Computed values

| Crystal | System | Functional | Remark | Formation energy (charge 0) [eV] | Formation energy (charge -1) [eV] | Formation energy (charge -2) [eV] |
|---|---|---|---|---|---|---|
| melt-quenched amorphous ZrO2 | Ba incorporated on the Zr site, averaged over sites, EF = E_VBM, chemical potentials from bcc Ba and ω-Zr | r²SCAN | the same calculation in HSE06 failed its lab check; a learned potential made the glass | 6.77 | 7.84 | 8.62 |